DFT results

CsCl-type ScRu by DFT-LDA => cell volume V 30.74 Å³, number of atoms in the cell 2, volume per atom 15.37 Å³
NaSnN in P6₃mc by rev-vdW-DF2 => volume of the conventional unit cell (Z = 2) 105.7 Å³
LaZrSbO₆ in P312 by PET-MAD-S 1.6 (machine-learned potential) => unit cell volume (9 atoms) 130.4 Å³
rock-salt SrO by WC => unit cell volume 134.6 Å³, number of formula units Z 4
Be2Si2C3 in I-4m2 by HSE06 hybrid DFT => volume of the conventional unit cell 121.7 Å³, number of atoms in the cell 14
Sc₂SiO₅ in I4₁/amd by MACE-MPA-0 (machine-learned potential) => unit cell volume 407.5 Å³, number of formula units Z 4, volume per atom 12.73 Å³
Al₂Cu in Immm by EAM (force field) => cell volume 91.52 Å³, number of atoms in the cell 6, volume per atom 15.25 Å³
Ba₂FeTaO₆ in P4/mmm by r2SCAN meta-GGA (remark: not the ground state) => unit cell volume (Z = 1) 134.8 Å³
delta-YH₂ by DFT (PBEsol) => volume of the unit cell 136.8 Å³, number of formula units Z 4
zircon-type TbPO₄ by vdW-DF-cx => conventional cell volume 289.4 Å³, number of formula units Z 4
Ba₃GeN in Pm-3m by LAK => unit cell volume 168.1 Å³, number of atoms in the cell 5, volume per atom 33.62 Å³
Cd3As2 in I41/acd by rVV10 => cell volume (160 atoms) 4366 Å³
Hf₂Zr₃N₄ in P-3m1 by DFT (PBEsol) => cell volume V 116.5 Å³, number of atoms in the cell 9
cubic Laves phase LaAl₂ by vdW-DF => cell volume 568.4 Å³, number of atoms in the cell 24
RhNi in P-6m2 by DFT (PBEsol) => conventional cell volume (Z = 1) 24.54 Å³
TlGe₃TeI₅ in P3m1 by optB86b-vdW => cell volume (10 atoms) 347.9 Å³
Ca(SH)₂ in P-3m1 by r2SCAN meta-GGA => cell volume V (5 atoms) 98.45 Å³, volume per atom 19.69 Å³
MgTiRhGa in F-43m by DFT (PBEsol) => unit cell volume (16 atoms) 235.8 Å³
AgCl in R3m by MACE-MPA-0 (machine-learned potential) => unit cell volume (hexagonal axes, 24 atoms) 674.1 Å³
In₃Al₂P₂Sb₃ in R3m by MACE-MPA-0 (machine-learned potential) => cell volume V (hexagonal axes) 886.2 Å³, number of formula units Z 3
D022 NbAl₃ by optB88-vdW => conventional cell volume (Z = 2) 129.1 Å³
ZnGaAl in F-43m by DFT-LDA => volume of the conventional unit cell 203.2 Å³, number of atoms in the cell 12
GaB2N2P in P3m1 by DFT (PBEsol) => unit cell volume 116.0 Å³, number of formula units Z 2, volume per atom 9.664 Å³
B20 RuGe by r2SCAN meta-GGA => unit-cell volume 114.3 Å³, number of atoms in the cell 8, volume per atom 14.29 Å³
ScMgRuRh in F-43m by DFT (PBE) => cell volume (Z = 4) 254.7 Å³, volume per atom 15.92 Å³
Pt₂MnSi in Pnma by r2SCAN meta-GGA => unit cell volume 243.7 Å³, number of formula units Z 4
Heusler Ni₂MnSn in Fm-3m by DFT-LDA => unit cell volume 203.8 Å³, number of atoms in the cell 16
TiAu₂ in I4/mmm by PBE+D3 => cell volume V 99.18 Å³, number of formula units Z 2
MgCu₂GeTe₄ in I-42m by HSE06 hybrid DFT => unit cell volume 457.8 Å³, number of formula units Z 2
AgCuGa₂ in I4/mmm by r2SCAN-L => conventional cell volume (8 atoms) 124.7 Å³
LaAgOSe in P4/nmm by r2SCAN meta-GGA => volume of the conventional unit cell (Z = 2) 160.6 Å³, volume per atom 20.08 Å³
Na₂SnO₂ in P2₁2₁2₁ by r2SCAN meta-GGA => conventional cell volume 326.6 Å³, number of atoms in the cell 20